Computed values

According to PET-MAD, harmonic, on a structure that the potential relaxed and DFT didn't, LaN3Sc2 (P21/m, monoclinic) has a ratio of the lowest phonon gap's upper edge to its lower (1 if there is no gap) by a learned potential of 1, a zero-point energy by a learned potential of 61.3 meV per atom and a vibrational entropy at 298 K by a learned potential of 118.2 J/(mol K). According to r2SCAN meta-GGA, MnNi2Al5 (I4/mmm) has an energy above hull of 56 meV/atom, a cohesive energy of 4.25 eV/atom, a states at Fermi level of 0.23 per eV per atom, an unenhanced Sommerfeld coefficient of 4.32 mJ/(mol K²) and a density of 4.84 g/cm³. According to PBEsol+DMFT, CuGe2La2Ni (P-6m2, hexagonal) has an electronic heat capacity coefficient γ of 5.730 mJ/(mol K²). At the r2SCAN meta-GGA level, BaCd4Ge3 (P4/mmm, tetragonal) (temperature: 850, phases: both) shows a change of enthalpy from crystal to melt at 850 K, by ab initio dynamics of 124.0 kJ/mol, a change of volume from crystal to melt at 850 K, by ab initio dynamics of 6.8 %, a density of the melt at 850 K, by ab initio dynamics of 6.05 g/cm³, a mean diffusion coefficient of the melt's atoms at 850 K, by ab initio dynamics of 1.2 10⁻⁵ cm²/s, a density of states at the Fermi level of the melt at 850 K, by ab initio dynamics of 0.39 per eV and atom and a volume of the crystal at 850 K, by ab initio dynamics of 25.87 Å³ per atom. At the r2SCAN meta-GGA level, CaRh6Sb3Si (P-6m2, hexagonal) shows an energy above hull of 0.0 meV/atom, a cohesive energy of 4.99 eV/atom, a states at Fermi level of 0.38 per eV per atom, an unenhanced Sommerfeld coefficient of 9.8 mJ/(mol K²), a density of 9.30 g/cm³ and a formation energy with spin-orbit coupling of -0.707 eV/atom. At the r2SCAN meta-GGA level, AgC4Mg3O12 (C2, monoclinic) shows an isochoric heat capacity (50 K) of 38 J/(mol K), an isochoric heat capacity (100 K) of 126 J/(mol K), an isochoric heat capacity (200 K) of 242 J/(mol K), an isochoric heat capacity (298 K) of 306 J/(mol K), an isochoric heat capacity (600 K) of 410 J/(mol K) and an isochoric heat capacity (1000 K) of 460 J/(mol K). At the r2SCAN, quasi-harmonic to first order, at constant pressure, with the electrons' part, if any level, Cd2DyMg4Yb (P-4m2, tetragonal) shows a heat capacity at constant pressure at 300 K by r2SCAN of 198.4 J/(mol K). At the r2SCAN meta-GGA level, PRu5V2 (Pbam, orthorhombic) shows an energy above hull of 0.0 meV/atom, a cohesive energy of 5.94 eV/atom, a states at Fermi level of 0.35 per eV per atom, an unenhanced Sommerfeld coefficient of 6.48 mJ/(mol K²) and a density of 10.17 g/cm³. At the r2SCAN+rVV10 level, AsAuSr2 (Amm2, orthorhombic) shows an energy above hull of 71 meV/atom, a cohesive energy of 3.76 eV/atom, a states at Fermi level of 0.08 per eV per atom, an unenhanced Sommerfeld coefficient of 0.72 mJ/(mol K²), a density of 6.54 g/cm³ and a formation energy with spin-orbit coupling of -1.063 eV/atom. At the PET-OMAD-S (machine-learned potential) level, SSeSi2Zr2 (P4mm, tetragonal) shows a mean linear thermal expansion coefficient at 300 K of 9.556 10⁻⁶/K, a mean Grüneisen parameter at 300 K of 1.555, a heat capacity at constant pressure at 300 K of 136.32 J/(mol K) and an entropy at 298.15 K of 153.72 J/(mol K). At the r2SCAN meta-GGA level, Y2Ni4ZnAs3 (P-4m2) shows an energy above hull of 48 meV/atom, a cohesive energy of 4.52 eV/atom, a states at Fermi level of 0.44 per eV per atom, an unenhanced Sommerfeld coefficient of 10.5 mJ/(mol K²) and a density of 7.51 g/cm³. According to r2SCAN+rVV10, CaI4Sn (C2/m, monoclinic) has a vibrational entropy (50 K) of 72.6 J/(mol K), a vibrational entropy (100 K) of 151.2 J/(mol K), a vibrational entropy (200 K) of 246.6 J/(mol K), a vibrational entropy (298 K) of 304.2 J/(mol K), a vibrational entropy (600 K) of 408.0 J/(mol K) and a vibrational entropy (1000 K) of 484.2 J/(mol K). According to r2SCAN meta-GGA, K2Nb3O5Cl7 (C2/c) has a vibrational entropy (50 K) of 85 J/(mol K), a vibrational entropy (100 K) of 207 J/(mol K), a vibrational entropy (200 K) of 403 J/(mol K), a vibrational entropy (298 K) of 542 J/(mol K), a vibrational entropy (600 K) of 814 J/(mol K) and a vibrational entropy (1000 K) of 1025 J/(mol K). According to PBEsol+DMFT, FeSc2Si2 (Immm, orthorhombic) has an electronic heat capacity coefficient γ of 10.015 mJ/(mol K²). According to r2SCAN meta-GGA, Gd4Zn3Si5 (Pmm2) has an energy above hull of 0.0 meV/atom, a cohesive energy of 4.35 eV/atom, a states at Fermi level of 0.27 per eV per atom, an unenhanced Sommerfeld coefficient of 7.7 mJ/(mol K²) and a density of 6.80 g/cm³. According to r2SCAN meta-GGA, Au3Ga4PtSr2 (P-4m2, tetragonal) has an energy above hull of 21 meV/atom, a cohesive energy of 3.79 eV/atom, a states at Fermi level of 0.45 per eV per atom, an unenhanced Sommerfeld coefficient of 10.5 mJ/(mol K²), a density of 9.82 g/cm³ and a formation energy with spin-orbit coupling of -0.708 eV/atom. According to PBEsol+DMFT, MgNiZn (Imma, orthorhombic) has an electronic heat capacity coefficient γ of 3.204 mJ/(mol K²). According to r2SCAN meta-GGA, IrPtRhY3Zn3 (P-6, hexagonal) has an energy above hull of 6 meV/atom, a cohesive energy of 4.73 eV/atom, a states at Fermi level of 0.56 per eV per atom, an unenhanced Sommerfeld coefficient of 11.88 mJ/(mol K²), a density of 9.22 g/cm³ and a formation energy with spin-orbit coupling of -0.826 eV/atom. According to r2SCAN+rVV10, Pt2Te3 (R-3m, rhombohedral) has a vibrational entropy (50 K) of 26.5 J/(mol K), a vibrational entropy (100 K) of 77.5 J/(mol K), a vibrational entropy (200 K) of 152.0 J/(mol K), a vibrational entropy (298 K) of 199.0 J/(mol K), a vibrational entropy (600 K) of 284.5 J/(mol K) and a vibrational entropy (1000 K) of 348.0 J/(mol K). At the PBEsol+DMFT level, C2SbSiTi4 (P-6m2, hexagonal) shows an electronic heat capacity coefficient γ of 10.320 mJ/(mol K²). At the r2SCAN meta-GGA level, As4Cr3Fe (P2/m, monoclinic) shows an energy above hull of 33 meV/atom, a cohesive energy of 3.62 eV/atom, a states at Fermi level of 0.28 per eV per atom, an unenhanced Sommerfeld coefficient of 5.36 mJ/(mol K²) and a density of 6.38 g/cm³. At the r2SCAN+rVV10 level, Ba2InGaSe5 (Cmc21) shows a vibrational entropy (50 K) of 64.8 J/(mol K), a vibrational entropy (100 K) of 160.2 J/(mol K), a vibrational entropy (200 K) of 293.4 J/(mol K), a vibrational entropy (298 K) of 378.9 J/(mol K), a vibrational entropy (600 K) of 532.8 J/(mol K) and a vibrational entropy (1000 K) of 646.2 J/(mol K). At the PBEsol+DMFT level, MoSi2-type Ti2Pd (I4/mmm) shows an electronic heat capacity coefficient γ of 4.866 mJ/(mol K²). At the r2SCAN+U level, Co2Na7O6Rb (C2/m, monoclinic) shows a vibrational entropy (50 K) of 40 J/(mol K), a vibrational entropy (100 K) of 131 J/(mol K), a vibrational entropy (200 K) of 302 J/(mol K), a vibrational entropy (298 K) of 432 J/(mol K), a vibrational entropy (600 K) of 688 J/(mol K) and a vibrational entropy (1000 K) of 888 J/(mol K). According to r2SCAN meta-GGA, La2PtIn8 (P4/mmm) has an energy above hull of 1 meV/atom, a cohesive energy of 3.58 eV/atom, a states at Fermi level of 0.37 per eV per atom, an unenhanced Sommerfeld coefficient of 9.7 mJ/(mol K²), a density of 8.24 g/cm³ and a formation energy with spin-orbit coupling of -0.605 eV/atom. According to r2SCAN meta-GGA, Ni8Pt3W (Pm, monoclinic) has an energy above hull of 85 meV/atom, a cohesive energy of 5.23 eV/atom, a states at Fermi level of 0.89 per eV per atom, an unenhanced Sommerfeld coefficient of 25.2 mJ/(mol K²), a density of 13.85 g/cm³ and a formation energy with spin-orbit coupling of -0.036 eV/atom. At the r2SCAN meta-GGA level, MgO6SiTe (P-31c, trigonal) shows a vibrational entropy (50 K) of 3.6 J/(mol K), a vibrational entropy (100 K) of 18.9 J/(mol K), a vibrational entropy (200 K) of 66.6 J/(mol K), a vibrational entropy (298 K) of 117.0 J/(mol K), a vibrational entropy (600 K) of 240.3 J/(mol K) and a vibrational entropy (1000 K) of 346.5 J/(mol K). According to r2SCAN meta-GGA, C2ClCsN2Ni (I4/mmm, tetragonal) has an isochoric heat capacity (50 K) of 46.9 J/(mol K), an isochoric heat capacity (100 K) of 80.5 J/(mol K), an isochoric heat capacity (200 K) of 119.0 J/(mol K), an isochoric heat capacity (298 K) of 136.5 J/(mol K), an isochoric heat capacity (600 K) of 154.0 J/(mol K) and an isochoric heat capacity (1000 K) of 163.1 J/(mol K). According to PET-MAD, harmonic, on a structure that the potential relaxed and DFT didn't, Ba2InF7 (P21/c) has a ratio of the lowest phonon gap's upper edge to its lower (1 if there is no gap) by a learned potential of 1.03, a zero-point energy by a learned potential of 40.9 meV per atom and a vibrational entropy at 298 K by a learned potential of 289 J/(mol K). According to r2SCAN meta-GGA, Ga4PdSr (Cmcm, orthorhombic) has an energy above hull of 90 meV/atom, a cohesive energy of 3.37 eV/atom, a states at Fermi level of 0.33 per eV per atom, an unenhanced Sommerfeld coefficient of 4.62 mJ/(mol K²) and a density of 6.67 g/cm³. According to r2SCAN meta-GGA, GeIr3Y4 (Pmm2, orthorhombic) has an energy above hull of 42 meV/atom, a cohesive energy of 6.09 eV/atom, a states at Fermi level of 0.49 per eV per atom, an unenhanced Sommerfeld coefficient of 9.12 mJ/(mol K²), a density of 9.54 g/cm³ and a formation energy with spin-orbit coupling of -0.858 eV/atom. According to r2SCAN meta-GGA, AlZr6N4 (Cmcm) has an energy above hull of 51 meV/atom, a cohesive energy of 6.68 eV/atom, a states at Fermi level of 0.37 per eV per atom, an unenhanced Sommerfeld coefficient of 9.7 mJ/(mol K²) and a density of 6.61 g/cm³.